Simulation summary

Formula & Space group & Theory & Result \\
\hline
PtFe$_5$ & Cmmm & HSE06 & volume of the conventional unit cell 157.3 Å³; number of atoms in the cell 12 \\
LaLu5ScAlO12 & Cm & MACE-MPA-0+D3(BJ) (machine-learned potential) & volume of the conventional unit cell (40 atoms) 521.4 Å³; volume per atom 13.03 Å³ \\
YNiSb & F-43m & r2SCAN+rVV10 & volume of the conventional unit cell 250.8 Å³; number of atoms in the cell 12 \\
Y$_2$NBrF & P$\bar{3}$m1 & rev-vdW-DF2 & volume of the conventional unit cell 180.6 Å³; number of atoms in the cell 10 \\
AgPtCd$_2$ & P4/mmm & PBEsol & volume of the conventional unit cell (Z = 1) 69.44 Å³; volume per atom 17.36 Å³ \\
GeSiS & P2 & r2SCAN+rVV10 & volume of the conventional unit cell 515.3 Å³; number of formula units Z 8 \\
pyrite-type Bi$_2$Pt & - & r2SCAN & volume of the conventional unit cell (Z = 4) 310.1 Å³ \\
Ru$_4$V$_3$Sc & P4/mmm & MACE-MPA-0 (machine-learned potential) & volume of the conventional unit cell 113.8 Å³; number of atoms in the cell 8 \\
NbGaCGe & R3m & PBE & volume of the conventional unit cell (hexagonal axes, Z = 3) 208.8 Å³ \\
YInB$_2$O$_6$ & R$\bar{3}$ & r2SCAN+rVV10 & volume of the conventional unit cell (hexagonal axes) 332.7 Å³; number of formula units Z 3 \\
AgGeSb & F$\bar{4}$3m & optB88-vdW & volume of the conventional unit cell 298.8 Å³; number of formula units Z 4; volume per atom 24.90 Å³ \\
ReScBa$_2$O$_6$ & Fm$\bar{3}$m & PBE & volume of the conventional unit cell (40 atoms) 553.2 Å³; volume per atom 13.83 Å³ \\
cubic PbCsF$_3$ & Pm$\bar{3}$m & SevenNet-l3i5 (machine-learned potential) & volume of the conventional unit cell 117.6 Å³; number of atoms in the cell 5 \\
HgCuSeI & P2$_1$2$_1$2$_1$ & HSE06+D3 & volume of the conventional unit cell 423.0 Å³; number of atoms in the cell 16 \\
CuVBr$_2$F & P2/m & PET-OMat-S (machine-learned potential) & volume of the conventional unit cell 107.5 Å³; number of formula units Z 1 \\
MnNiI$_2$ & P$\bar{4}$m2 & r2SCAN+rVV10 & volume of the conventional unit cell (Z = 1) 102.5 Å³ \\
SnZrS$_2$Se$_2$ & C2/m & r2SCAN+D3(BJ) & volume of the conventional unit cell (Z = 2) 297.6 Å³ \\
AgHf$_2$ & I4/mmm & r2SCAN & volume of the conventional unit cell (Z = 2) 122.7 Å³ \\
SnIn$_4$La$_5$ & P4/mmm & r2SCAN & volume of the conventional unit cell 309.7 Å³; number of formula units Z 1 \\
Rb$_2$GeBr$_2$I$_2$ & I4/mmm & HSE06 & volume of the conventional unit cell 564.8 Å³; number of formula units Z 2 \\
Ta$_2$InN$_2$ & P3m1 & r2SCAN & volume of the conventional unit cell 67.75 Å³; number of atoms in the cell 5; volume per atom 13.55 Å³ \\
CuTa$_2$ & I4/mmm & r2SCAN & volume of the conventional unit cell 95.71 Å³; number of formula units Z 2; volume per atom 15.95 Å³ \\
Y3Al & Pm-3m & PBE & volume of the conventional unit cell (4 atoms) 109.3 Å³ \\
Mg$_3$Zr$_2$Hf & I4/mmm & PET-OMAD-S (machine-learned potential) & volume of the conventional unit cell 502.2 Å³; number of atoms in the cell 24; volume per atom 20.93 Å³ \\
2H-GaS & - & PBE+D3(BJ) & volume of the conventional unit cell (8 atoms) 172.6 Å³; volume per atom 21.57 Å³ \\
rhombohedral NbKO$_3$ & R3m & SevenNet-l3i5 (machine-learned potential) & volume of the conventional unit cell (hexagonal axes, 15 atoms) 205.3 Å³ \\
β-MnB & - & MACE-MPA-0 (a learned potential that was trained on PBE), at its own relaxed structure and not DFT's & volume of the conventional unit cell (8 atoms) 63.76 Å³ \\
TiZrSr$_2$O$_6$ & Amm2 & LDA & volume of the conventional unit cell (20 atoms) 256.4 Å³; volume per atom 12.82 Å³ \\
Al$_6$Ni$_2$Co$_3$Rh & C2/m & CHGNet 0.3.0 (machine-learned potential) & volume of the conventional unit cell (Z = 2) 290.5 Å³; volume per atom 12.10 Å³ \\
NiRh$_2$InC & P4/mmm & PBEsol & volume of the conventional unit cell 63.52 Å³; number of atoms in the cell 5 \\
VTiC$_2$ & R$\bar{3}$m & HSE06 & volume of the conventional unit cell (hexagonal axes) 111.1 Å³; number of formula units Z 3 \\
AgNi$_4$Sb & C2/m & SOGGA & volume of the conventional unit cell 152.2 Å³; number of atoms in the cell 12 \\